Calculated properties

PBEsol+SOC predicts that Al3Mn2Ru in P4/mmm (remark: another spin order may be lower) has a total spin moment of 4.20 μB/formula unit. r2SCAN+U gives FeLiO4V in P4322 a total spin moment of 4.00 μB/formula unit. r2SCAN+rVV10 gives AlCl4IK2 in Pbcm a total spin moment of 0.00 μB/formula unit. DFT (PBE) gives BrCl3O4Y4 in P4mm a total spin moment of 0.00 μB/formula unit.